LiTaO3 [Pnna] by r²SCAN -> cell volume V 221.4 Å³, number of atoms in the cell 20, volume per atom 11.07 Å³
BaSrZrTiO6 [Pmm2] by r²SCAN -> cell volume V (20 atoms) 272.6 Å³
Ba3 Nb1 O9 Sr1 Ta1 [P3m1] by GGA-PBEsol -> cell volume V 232.2 Å³, number of formula units Z 1
Pt6 Ta7 [R$\bar{3}$m] by GGA-PBEsol -> cell volume V (hexagonal axes) 643.5 Å³, number of formula units Z 3
Al12 Mo1 [Im$\bar{3}$] by GGA-PBE -> cell volume V 436.1 Å³, number of atoms in the cell 26
Ag3 Hg2 In3 Se2 Te6 [P1] by r²SCAN+D4 -> cell volume V (Z = 1) 518.6 Å³
MgAl2SiN4 [I-42m] by r²SCANh -> cell volume V (Z = 2) 166.7 Å³
Hf1 Ir7 [Fm$\bar{3}$m] by PET-OMat-S (machine-learned potential) -> cell volume V 480.7 Å³, number of atoms in the cell 32
B1 Nb1 O4 [F$\bar{4}$3m] by HSE06 -> cell volume V (Z = 4) 433.2 Å³
zinc-blende copper(I) bromide by vdW-DF-cx -> cell volume V (8 atoms) 178.2 Å³
Ca4Au4Si3Ge [R3] by HSE06 -> cell volume V (hexagonal axes) 824.5 Å³, number of formula units Z 3
LaCr3Ti4O12 [Im-3] by r²SCAN+U -> cell volume V 429.2 Å³, number of atoms in the cell 40
Al3 C4 Si2 Ti3 [P$\bar{3}$m1] by r²SCAN+SOC -> cell volume V 143.0 Å³, number of formula units Z 1
Al1 As3 Ga1 In1 [Imm2] by PET-MAD-S 1.6 (machine-learned potential) -> cell volume V 295.6 Å³, number of formula units Z 2, volume per atom 24.63 Å³
Al1 Ga1 O8 Sb2 [P2] by SevenNet-l3i5 (machine-learned potential) -> cell volume V 128.6 Å³, number of formula units Z 1
Al1 N3 W1 [P2$_1$/m] by MS0 -> cell volume V (Z = 2) 132.7 Å³, volume per atom 13.27 Å³
TaMnIrAl [F-43m] by HSE06 -> cell volume V 223.8 Å³, number of formula units Z 4, volume per atom 13.99 Å³
Sr2LaYS4 [P2/m] by r²SCAN+rVV10 -> cell volume V (8 atoms) 198.3 Å³, volume per atom 24.79 Å³
bismuth silicon oxide (Bi$_{12}$SiO$_{20}$) [I23] by PBE+D3 -> cell volume V (Z = 2) 1039 Å³
Pb1 V3 [Cmcm] by SevenNet-0 (machine-learned potential) (remark: doubtful) -> cell volume V 260.9 Å³, number of formula units Z 4
Al2 Ga1 Lu1 O6 [R3m] by LDA -> cell volume V (hexagonal axes) 308.5 Å³, number of atoms in the cell 30, volume per atom 10.28 Å³
epsilon-indium monoselenide [P$\bar{6}$m2] by PBE+D3(BJ) -> cell volume V 232.2 Å³, number of atoms in the cell 8
Ge4 S1 Se1 Te2 [Pm] by LDA -> cell volume V 185.0 Å³, number of atoms in the cell 8, volume per atom 23.12 Å³
K1 P1 Zn1 [P$\bar{6}$m2] by GGA-PBEsol -> cell volume V 70.80 Å³, number of atoms in the cell 3